Nb$_{5}$Sc (Cmmm, orthorhombic) by DFT (r2SCAN) => CIE 1976 lightness 80, a* value 5, colour coordinate b* 6, chroma (C*$_{ab}$) 8
NiAs-type SnPt, +1.6% biaxial strain in the (11-20) plane, other dimensions held by DFT (r2SCAN) => lowest optical phonon frequency at Γ (imaginary shown as negative) 66.32 cm-1
BaSn3S6 (P21/m) by r2SCAN+rVV10 shifted to the HSE06 gap => zero-frequency electronic refractive index 3.01, optical dielectric constant 9.08, optical constant n at 589 nm 2.81, long-wavelength Δn 0.293, birefringence value (Δn) at λ = 589 nm 0.849, lowest photon energy with direct absorption coefficient α$_{dir}$ ≥ 1 μm⁻¹ 1.44 eV
TiAs2O7 (C2/c), interstitial H by DD-RSH-CAM => (1+/0) defect level above the top of the valence band 4.28 eV
AuFe (R$\bar{3}$m, rhombohedral) by DFT (r2SCAN) => mean atomic volume 15 Å³ per atom
Mo$_{2}$WNbSi$_{8}$ (Pmmm, orthorhombic) by DFT (LDA) (remark: doubtful: it includes the strain energy of another functional's geometry) => formation energy from the elements -0.5 eV per atom
HfTi2AgN (P4/mmm) by DFT (r2SCAN) => logarithmic volume derivative of the magnetic moment 1.79, bulk modulus −V(∂P/∂V) 172 GPa
α-quartz SiO$_{2}$, Si-site As paired with O-site F ($\mathrm{As_{Si}}$–$\mathrm{F_{O}}$) by DFT (r2SCAN) => (2+/0) defect level above the top of the valence band 0.89 eV, (0/2-) defect level above the top of the valence band 6.07 eV
Hg2ZnTe3 (Cc), Fe on Zn's site by r2SCAN+rVV10 with HSE06 band edges => number of unpaired electrons (q = +1) 5, number of unpaired electrons (q = 0) 4
GaNb$_{4}$C$_{3}$ (P6$_{3}$/mmc, hexagonal) by DFT (r2SCAN) => total e–ph coupling constant 0.41, partial λ of the lowest three phonon branches relative to λ$_{tot}$ 9 %, superconducting critical temperature T$_{c}$ 0.56 K, anisotropic superconducting transition temperature 0.61 K, T$_{c}$^McMillan 0.67 K, Allen-Dynes superconducting critical temperature 0.68 K
rutile SnO$_{2}$ (P4$_{2}$/mnm, tetragonal), +0.8% uniaxial strain along [110] by DFT (r2SCAN) => lowest optical phonon frequency at Γ (imaginary shown as negative) 123.1 cm-1
O6 Sr2 Ta1 Tm1 (Imm2) by DFT (r2SCAN) => formation energy from the elements -3.5 eV per atom
Se$_{2}$I$_{2}$ (Aea2, orthorhombic) by hybrid DFT (HSE06) => calculated minimum vertical gap between the valence and conduction bands 2.12 eV
MnCaO$_{2}$ (Pmmn, orthorhombic) by r2SCAN+U => average on-site force constant of Ca 170 N/m, average on-site force constant of Mn 109 N/m, average on-site force constant of O 125 N/m
Ta2O5 (C2/m), -1% biaxial strain in the (100) plane by DFT (PBEsol) (remark: without LO-TO splitting) => highest-frequency Γ mode without LO–TO splitting 998 cm-1
Hg4I (C2/m) by r2SCAN+rVV10 => plasma frequency ω$_{p}$ 3.34 eV, rms electron group velocity at E$_{F}$ 7.63 ×10⁵ m/s, ρ$_{0λ}$ product 35.8 ×10⁻¹⁶ Ω m², smallest intraband plasma frequency 2.51 eV, maximum plasma frequency 4.29 eV, figure of merit ρλ along the optimal transport axis 23.0 ×10⁻¹⁶ Ω m²
MnAlW2O8 (Pc) by r2SCAN+U and HSE06 => elastic constant C$_{44}$ 77.5 GPa, elastic constant C$_{55}$ 107 GPa, elastic constant C$_{66}$ 92.7 GPa, elastic constant C$_{15}$ -11.7 GPa, elastic constant C$_{25}$ -7.4 GPa, elastic constant C$_{35}$ -20.6 GPa
Zn$_{2}$Au$_{2}$Sr (I4/mmm, tetragonal) by DFT (r2SCAN) => σ$_{abs}$/V for a small spherical nanoparticle in water at λ = 400–700 nm 20 μm²/μm³, σ$_{abs}$/V for a small spherical nanoparticle in water at λ = 700–1350 nm 4.1 μm²/μm³
Cd2CoF6 (P42/mnm) by hybrid DFT (HSE06) => max abs(m) in Co atomic spheres 2.66 Bohr magnetons
CaCl$_{2}$(100) contacted by TiN(100) by r2SCAN+rVV10 with HSE06 band edges (remark: this method failed a lab check: a barrier's change between two metals on one substrate) => Φ$_{Bn}$ 0.974 eV, Φ$_{Bp}$ 6.07 eV
TaZr$_{3}$Hf$_{3}$N$_{8}$ (R$\bar{3}$m, rhombohedral) by DFT (r2SCAN) => Ta–N nearest-neighbor distance 2.14 Å, Hf–N nearest-neighbor distance 2.23 Å, Zr–N nearest-neighbor distance 2.29 Å
Ti$_{4}$ScN$_{5}$ (C2/m, monoclinic) by DFT (r2SCAN) => rigidity modulus 192 GPa, E-modulus 468 GPa
Sr2MnCrO6 (P4/mmm) by r2SCAN+U => Bader volume averaged over Sr sites 14.7 Å³, Bader volume averaged over Mn sites 6.5 Å³, Bader volume averaged over Cr sites 6.7 Å³, Bader volume averaged over O sites 11.3 Å³
amorphous Se$_{46}$Ge$_{25}$As$_{16}$Si$_{13}$ by r2SCAN+D3 (remark: a learned potential made the glass) => E$_{form}$ -0.154 eV per atom